DFT results

We ran r2SCAN with spin–orbit coupling on Na3BiO(OH)4·2H2O (P-1) and found that its r2SCAN gap with the coupling is 4.27 eV.
When SrAl4S7 (Pmn21) is calculated with r2SCAN with spin–orbit coupling, the valence spin splitting is 0.00 meV and the conduction spin splitting is 0.00 meV.
When Mo6Co7 (R-3m) is calculated with r²SCAN (remark: the magnetic order is undecided), the largest atomic moment is 1.91 μB, the magnetisation is 0.82 T, the size of the spin polarisation at Fermi level is 14 % and the lead of parallel spins over the best other order is 3 meV per magnetic atom.
We ran r²SCAN on Zr2Cu (I4/mmm) and found that its vibrational free energy (50 K) is 24 meV/atom, its vibrational free energy (100 K) is 19 meV/atom, its vibrational free energy (200 K) is -4 meV/atom, its vibrational free energy (298 K) is -38 meV/atom, its vibrational free energy (600 K) is -188 meV/atom and its vibrational free energy (1000 K) is -446 meV/atom.
We ran HSE on Hf2ZrSnSeS7 (P1) and found that its calculated band gap is 0.65 eV.
We ran r²SCAN on Mg6Ge2Si (Immm) and found that its mean phonon frequency (Mg) is 219 cm-1, its mean phonon frequency (Ge) is 151 cm-1 and its mean phonon frequency (Si) is 253 cm-1.
We ran r²SCAN on the (121) surface of bismuth indate (Pbam) and found that its surface energy is 0.88 J/m2.
When monoclinic silver orthovanadate is calculated with r²SCAN, the shear modulus is 13 GPa and the Young's modulus is 37 GPa.
When oxygen at the fluorine position (O_F) in lithium hexafluoroantimonate (R-3) (at the defect's most favorable μ limit) is calculated with r2SCAN with HSE06 band edges, the formation energy with Fermi level in mid gap is 1.99 eV.
We ran r²SCAN on CrMnFe (P3m1) and found that its states at the Fermi level is 0.66 per eV per atom.
When Sr3Zn2In4 (C2/m) is calculated with r²SCAN, the absorption of a small sphere in water (400 to 700 nm) is 19 μm²/μm³ and the absorption of a small sphere in water (700 to 1350 nm) is 5.5 μm²/μm³.
When Fm-3m MgO(100) on P212121 BaGeO3(001) is calculated with r2SCAN+rVV10, the work of separation is 0.689 J/m², the shortest distance across is 2.10 Å and the interface dipole is 0.864 eV.
We ran r²SCAN on La21Cr8C12Sb7 (Fm-3m) and found that its magnetisation is 0.014 T and its spin polarisation at Fermi level is 27 %.
We ran vdW-DF3-opt1 on the (010) surface of Ca2AuGe2 (C2/m) (8.9 Å slab) and found that its work function is 3.59 eV.
When amorphous Hf80Y12Sr8 oxynitride with 6% N is calculated with r2SCAN+rVV10 (remark: a learned potential made the glass), the Cahill-Pohl minimum thermal conductivity at 300 K is 0.84 W/(m K), the Cahill-Pohl minimum thermal conductivity at high temperature is 0.92 W/(m K), the longitudinal speed of sound is 4.61 km/s and the transverse speed of sound is 2.35 km/s.
When LaLuS2 (R-3m) is calculated with GGA-PBEsol, the formation energy is -2.13 eV/atom.
When the (10-11) surface of Ta5Al3C (P63/mcm) (top layer TaAl, then TaAl and TaAl) is calculated with r²SCAN, the work function is 4.02 eV.
When MgIr2Al (P4/mmm) is calculated with r²SCAN, the reflectance (450 nm) is 46 %, the reflectance (550 nm) is 46 %, the reflectance (633 nm) is 42 % and the reflectance (650 nm) is 41 %.
When Hf4SnS3Se7 (P3m1) is calculated with PET-MAD-S 1.6+D3(BJ) (machine-learned potential), the bulk modulus is 36 GPa.
When KNaBeBr4 (P21/m) is calculated with r2SCAN+rVV10, the energy above hull is 3 meV/atom, the cohesive energy is 3.29 eV/atom and the density is 3.34 g/cm³.
When chalcopyrite zinc silicon arsenide is calculated with GGA-PBEsol, the hole mass (harmonic mean over directions) is 0.151 m_e.
When Na3HgF6 (R3) (under 12 GPa pressure) is calculated with PET-MAD-S 1.6 (machine-learned potential) (remark: without LO-TO splitting), the highest zone-center phonon is 493 cm-1.
When Sc2Rh4ZnIn (R-3m) is calculated with r²SCAN, the permittivity at 633 nm (ε1) is -6.0 and the permittivity at 633 nm (ε2) is 14.
We ran PBEsol+DMFT on HfZrCo2Cu2Zn2 (P-4m2) and found that its largest lasting moment of a d shell in the paramagnet is 0.535 μB, its largest instantaneous moment of a d shell is 1.464 μB and its mass enhancement of the quasiparticles is 1.605.